Calculations on Au₃Pd₄V (I4/mmm, no. 139) with DFT-r2SCAN (remark: metallic, and in good metals electrons carry most of the heat) yield a ratio of bulk to shear moduli (K/G) of 3.32, a P-wave velocity VP of 4.09 km s⁻¹, a speed of sound (transverse waves) of 1.90 km s⁻¹, a mean sound velocity vm of 2.14 km s⁻¹, a Debye temperature (ΘD) of 254 K and a lower limit of lattice thermal conductivity of 0.70 W m-1 K-1.
With r2SCAN+rVV10, we obtain for La3SbN (P4/mbm) (remark: metallic, and in good metals electrons carry most of the heat) a ratio of bulk to shear moduli (K/G) of 2.10, a P-wave velocity VP of 4.31 km s⁻¹, a speed of sound (transverse waves) of 2.32 km s⁻¹, a mean sound velocity vm of 2.59 km s⁻¹, a Debye temperature (ΘD) of 261 K and a lower limit of lattice thermal conductivity of 0.57 W m-1 K-1.